According to r²SCAN, Fe1 Ge1 Te1 (C2/m, monoclinic) has a total spin moment per formula unit of 0.00 μB.

According to r2SCAN+U, Be1 Cr2 O6 Pa1 (P1, triclinic) has a total spin moment per formula unit of 0.00 μB.

According to r2SCAN+U, Mo1 O4 W1 (Cmmm, orthorhombic) has a total spin moment per formula unit of 0.00 μB.

According to r²SCAN, O2 Si1 Zn1 (R-3m, rhombohedral) has a total spin moment per formula unit of 0.00 μB.

At the r2SCANh level, Cu2 Se1 Si1 Te2 (Cmc2_1, orthorhombic) shows a total spin moment per formula unit of 0.00 μB.

According to r²SCAN, La3 Si1 Te6 (P2/m, monoclinic) has a total spin moment per formula unit of 0.00 μB.

According to GGA-PBEsol, As1 Eu2 P3 Rh4 (Amm2, orthorhombic) (remark: another spin order may be lower) has a total spin moment per formula unit of 13.39 μB.

At the r²SCAN level, BaTiW29Al4Ge2B32 (Cm) shows a total spin moment per formula unit of 0.00 μB.

At the GGA-PBEsol level, La1 Nd2 O1 Sn1 (P4/mmm, tetragonal) (remark: doubtful: the cells may be in different spin or electronic states, so their differences needn't come from the stated change; another spin order may be lower) shows a total spin moment per formula unit of 8.01 μB.

At the r2SCAN+rVV10 level, Gd2C (R-3m) shows a total spin moment per formula unit of 15.53 μB.

According to r²SCAN, Co1 Fe4 Zn4 (I4/mmm, tetragonal) has a total spin moment per formula unit of 12.21 μB.

At the r2SCAN+rVV10 level, Ta2Te3 (C2/m) shows a total spin moment per formula unit of 0.00 μB.

According to r2SCAN+rVV10, lithium selenoindate (LiInSe2) (Pna2_1, orthorhombic) has a total spin moment per formula unit of 0.00 μB.

At the GGA-PBE level, Li1 Se2 Y1 (R-3m, rhombohedral) shows a total spin moment per formula unit of 0.00 μB.

According to HSE06, A-lanthanum sesquioxide has a total spin moment per formula unit of 0.00 μB.

At the HSE06+D3 level, Mg2TeBr2 (R-3m) shows a total spin moment per formula unit of 0.00 μB.